DFT results

Formula	Space group	Case	Functional	Result
MnO₇Si₂Sr₂	P4̄2₁m	-	r²SCAN+U	average manganese spin moment with its induced spin polarisation included 5 μB
Li4GeSiO6	C2	-	r²SCAN	oxygen 2p occupation number per atom 5.2; occupied O 2p band center relative to the valence band maximum -2.27 eV
CaPb₄Se₅	I4/m	-	PET-OMat-S (machine-learned potential)	atomic volume 29.4 Å^3/atom
As₂Se₂SnTe₂	I4̄m2	-	HSE06	theoretical Eg 0.00 eV
CaO₃S	P2₁/c	T = 600 K	r²SCAN	median mean free path of heat-carrying phonons 5.9 nm; median group velocity vg of the heat carriers 3.1 km s⁻¹; median heat-carrier lifetime 1.8 ps
TlSe-type GaInTe₂	-	holes	HSE06+SOC	S (300 K, doping 1e+18 cm⁻³) 77 μV/K; S (300 K, doping 1e+19 cm⁻³) 147 μV/K; S (300 K, doping 1e+20 cm⁻³) 67 μV/K
mawbyite (As₂Fe₂H₂O₁₀Pb)	-	T = 300 K	r²SCAN+U	lattice contribution to the thermal conductivity along a within one grain of size 100 nm 1.7 W/m-K; κL ∥ b (within one 100 nm grain) 1.9 W/m-K; κL ∥ c (within one 100 nm grain) 1.4 W/m-K
BFeLaN	P4/nmm	-	r²SCAN	CIELAB lightness 73; a* value -4; b* (CIELAB color) 5; metric chroma C*ab 7